* rhombohedral Bi6WO12 in R-3, rhombohedral, +3% shear deformation between [1-100] and [11-20]: DFT-r2SCAN ⟨dNN⟩ 2.071 Å, min. Bi–1NN distance 2.149 Å, distance from Bi to its farthest first-shell neighbor 2.995 Å
* tetragonal EuRu2As2(101) surface in I4/mmm, tetragonal, 7.7 Å thick film: DFT-PBEsol ⟨dNN⟩ 2.525 Å, slab thickness between the outermost nuclei 6.771 Å, minimum nearest-neighbour distance 2.348 Å
* orthorhombic As4N6O in Pnnm, orthorhombic, at the lattice parameters of P4N6O: DFT-HSE06 ⟨dNN⟩ 1.685 Å, average distance from the As site to its 4 nearest neighbors 1.706 Å
* cubic CaMgYZn(110) surface in F-43m, cubic, 5.2 Å thick film: DFT-r2SCAN ⟨dNN⟩ 2.946 Å, slab thickness between the outermost nuclei 3.524 Å, minimum nearest-neighbour distance 2.848 Å
* rhombohedral RbReCl6 in R-3, rhombohedral, at the lattice parameters of CsReCl6: DFT-r2SCAN ⟨dNN⟩ 2.487 Å, average distance from the Rb site to its 12 nearest neighbors 3.660 Å
* Mg2NF in I41/amd, (001) surface, 7.5 Å film: DFT-r2SCAN ⟨dNN⟩ 2.097 Å, slab thickness between the outermost nuclei 5.582 Å, minimum nearest-neighbour distance 2.082 Å
* cubic FeNi2S4 in Fd-3m, cubic, at the lattice parameters of FeCr2S4: DFT-PBEsol (remark: doubtful) ⟨dNN⟩ 2.281 Å
* tetragonal FeSi5 in I4/mcm, tetragonal, (001) plane strained biaxially by -3%, remaining dimensions unchanged: DFT-r2SCAN ⟨dNN⟩ 2.324 Å, min. Si–1NN distance 2.293 Å, distance from Si to its farthest first-shell neighbor 2.660 Å